DFT results

When the Eu-Ga compound EuGa$_4$ (I4/mmm) is calculated with DFT-r2SCAN, the unit cell volume (Z = 2) is 201.7 Å³.

When ruthenium cobalt boride (RuCoB$_2$) (I-4m2) is calculated with PET-OMat-S (machine-learned potential), the unit cell volume is 142.4 Å³, the number of atoms in the cell is 16 and the volume per atom is 8.901 Å³.

We ran DFT-r2SCAN on vanadium gallium nitride (V$_3$GaN) (Cmcm) and found that its unit cell volume is 236.8 Å³ and its number of formula units Z is 4.

We ran DFT-PBEsol on YCs$_2$BiSeS$_3$ (Pm) and found that its unit cell volume is 237.2 Å³ and its number of formula units Z is 1.

We ran RPBE on ordered Si$_{0.5}$Sn$_{0.5}$ (R-3m) and found that its unit cell volume (hexagonal axes) is 342.5 Å³ and its number of atoms in the cell is 12.

When ordered AgBr$_{0.75}$Cl$_{0.25}$ (Pm-3m) is calculated with DFT-PBE, the unit cell volume (8 atoms) is 194.0 Å³.

When the Os-Au-Al compound Os$_2$AuAl$_3$ (P4/mmm) is calculated with DFT-r2SCAN, the unit cell volume is 85.14 Å³ and the number of atoms in the cell is 6.

We ran PET-MAD-S 1.6 (machine-learned potential) on calcium lanthanum sulfide (CaLaS$_2$) (P4/mmm) and found that its unit cell volume is 98.22 Å³ and its number of formula units Z is 1.

When lutetium iron antimonide (Lu$_3$FeSb) (Pm-3m) is calculated with OFR2, the unit cell volume is 119.6 Å³, the number of atoms in the cell is 5 and the volume per atom is 23.93 Å³.

When the Hf-Ni-Ga compound HfNi$_{12}$Ga$_3$ (P4/mmm) is calculated with DFT-r2SCAN, the unit cell volume is 183.4 Å³, the number of formula units Z is 1 and the volume per atom is 11.46 Å³.

We ran DFT-r2SCAN on YFe2GaC (Cmcm) and found that its unit cell volume is 286.0 Å³ and its number of atoms in the cell is 20.

We ran DFT-PBEsol on rubidium protactinium selenide (RbPaSe$_3$) (R-3m) and found that its unit cell volume (hexagonal axes) is 1542 Å³, its number of formula units Z is 9 and its volume per atom is 34.27 Å³.

When ZrSi$_5$C$_4$Ge$_2$ (P3m1) is calculated with HSE12s, the unit cell volume is 169.0 Å³ and the number of atoms in the cell is 12.

When nickel rhodium fluoride (NiRhF$_6$) (R-3) is calculated with CHGNet 0.3.0 (machine-learned potential), the unit cell volume (hexagonal axes) is 305.0 Å³, the number of atoms in the cell is 24 and the volume per atom is 12.71 Å³.

When CsCe(BO$_3$)(CN$_2$) (P-1) is calculated with r2SCAN+rVV10, the unit cell volume is 290.5 Å³ and the number of formula units Z is 2.

We ran DFT-PBEsol on Fe5SiB2 (I4/mcm) and found that its unit cell volume (32 atoms) is 298.9 Å³ and its volume per atom is 9.340 Å³.

We ran DFT-r2SCAN on zinc-blende ZnS and found that its unit cell volume (8 atoms) is 156.3 Å³.

We ran r2SCAN+U on Fe7Mo3O18 (Cmmm) and found that its unit cell volume (56 atoms) is 666.4 Å³.

When AuBSe2 (Ibam) is calculated with r2SCAN+rVV10, the unit cell volume is 321.3 Å³, the number of formula units Z is 4 and the volume per atom is 20.08 Å³.

When TiNbGe$_2$Si$_2$ (F222) is calculated with r2SCAN+SOC, the unit cell volume (24 atoms) is 362.9 Å³.

We ran DFT-HSE06 on FeScO3 (R3m) and found that its unit cell volume (hexagonal axes) is 168.6 Å³, its number of atoms in the cell is 15 and its volume per atom is 11.24 Å³.

We ran DFT-r2SCAN on lithium thallium chloride (LiTlCl$_3$) (Fm-3m) and found that its unit cell volume is 1342 Å³ and its number of formula units Z is 8.

We ran DFT (LDA) on NaBrF2 (P63/mmc) and found that its unit cell volume (8 atoms) is 134.3 Å³.

When CaAlAsO (P6$_3$mc) is calculated with DFT-PBEsol, the unit cell volume is 146.9 Å³ and the number of formula units Z is 2.